With r2SCAN, we obtain for Li$_2$YbGeOS$_3$ (space group Cm) a V/N of 17.6 A^3/atom. Calculations on FeCu4Zn5 (space group P4/mmm) with r2SCAN yield a V/N of 12.5 A^3/atom. With rVV10, we obtain for HfZrS$_3$Se (space group Pm) a V/N of 23.7 A^3/atom. With r2SCAN, we obtain for Mn$_2$Ni$_3$Al (space group P$\bar{3}$m1) a V/N of 12.1 A^3/atom. Calculations on Ba$_2$PdAuIn$_4$ (space group Amm2) with r2SCAN yield a V/N of 28.1 A^3/atom. With r²SCAN+U+rVV10, we obtain for Fe$_2$SbI$_8$ (space group Cm) a V/N of 39.9 A^3/atom. With MACE-MPA-0 (machine-learned potential), we obtain for Ti$_4$N$_3$O (space group Cmmm) a V/N of 9.7 A^3/atom. With r2SCAN, we obtain for Sr$_6$MgZn$_5$ (space group Cmmm) a V/N of 30.4 A^3/atom. Calculations on K$_8$In$_{11}$ (space group R$\bar{3}$c) with r2SCAN yield a V/N of 38.8 A^3/atom. With SCAN+rVV10, we obtain for Ca$_4$SeSF$_4$ (space group C2/m) a V/N of 17.7 A^3/atom. Calculations on Th$_5$Pb$_3$B (space group P6$_3$/mcm) with r2SCAN yield a V/N of 29.1 A^3/atom. Calculations on RbSbO(OH)$_4$ (space group P$\bar{1}$) with r2SCAN yield a V/N of 11.5 A^3/atom.